DFT results

monoclinic Ru6Zn4SiGe (space group No. 12) by LDA (VWN) (remark: doubtful: it includes the strain energy of another functional's geometry) → mixing enthalpy with respect to Cmmm Ru3Zn2Si and Cmmm Ru3Zn2Ge 2.268 meV atom⁻¹